First-principles data

Calculations on LiLaCu₂P₂ in #164 with PET-MAD-S 1.6 (machine-learned potential) yield a ΔEf of -0.91 eV per atom.
With DFT-r2SCAN, we obtain for CaY6Si2S14 in P3 a K0 of 73 GPa.
Calculations on holes in ScRhF₆ in #148 with r2SCAN + spin-orbit coupling (remark: The holes are so heavy that they may hop rather than move in bands, which the calculation assumes) yield a Seebeck coefficient S at T = 300 K and doping concentration 1e+18 cm⁻³ of 823 μV/K, a Seebeck coefficient S at T = 300 K and doping concentration 1e+19 cm⁻³ of 625 μV/K, a Seebeck coefficient S at T = 300 K and doping concentration 1e+20 cm⁻³ of 427 μV/K and a Seebeck coefficient S at T = 300 K and doping concentration 1e+21 cm⁻³ of 235 μV/K.
With r2SCAN with hybrid band edges, we obtain for amorphous Si0.7Ga0.3O1.13N0.48 on 4H-SiC (remark: a learned potential made the glass) a valence band discontinuity (barrier for holes) of 1.649 eV.
With r2SCAN+rVV10 with HSE06 band edges, we obtain for the cubic lithium chloride (100)/cubic barium sulfide (100) heterojunction a VBO (LiCl relative to BaS) of -2.57 eV and a CBO (LiCl relative to BaS) of 2.26 eV.
Calculations on MnInF6 in P-1 with r2SCAN+U yield a Mn-site Vzz of -9.14 ×10²¹ V/m², an EFG asymmetry parameter η at the Mn site of 0.05, a magnitude of e²qQ/h at the Mn site of 72.9 MHz, a highest NQR transition frequency for Mn of 21.9 MHz, an In-site Vzz of -11.1 ×10²¹ V/m² and an EFG asymmetry parameter η at the In site of 0.08.
With DFT-PBEsol, we obtain for silicon in #12 ((010) biaxial strain, ε = +3.6%) a hole effective mass mh* harmonically averaged over directions of 0.264 m0, an E_strained − E_unstrained of 30.57 meV atom⁻¹ and an average in-plane stress (σxx + σyy)/2 (tensile > 0) of 6.255 GPa. Experiment gives unstrained Si (phase not stated) a hole mass of 0.16 m_e (smallest effective mass).
With r2SCAN with HSE06 band edges, we obtain for a N vacancy (V_N) in barium azide in #11 (crystallographic site 2e, x/a = 0.78, y/b = 0.25, z/c = 0.58) (remark: From another starting structure this defect rearranged the whole cell, so a lower form exists, its energies are upper limits, and its levels may be wrong) a transition level ε(0/1+) measured from the VBM of 3.42 eV, a transition level ε(0/1+) measured down from the CBM of 1.67 eV, a transition level ε(1−/0) measured from the VBM of 4.72 eV and a transition level ε(1−/0) measured down from the CBM of 0.37 eV.